First-principles data

Task: estimate the r2SCAN+U result for K2MnSn3O8 (space group R3m).
Answer: energy above the ground-state hull 29 meV/atom, ρ 4.48 g/cm³ and E_form (SOC) -1.938 eV atom⁻¹

Task: estimate the r2SCAN+U+rVV10 result for TiIBr (space group Pmn21).
Answer: absolute value of the spin moment μ_S at the Ti site (SOC included) 1.62 μB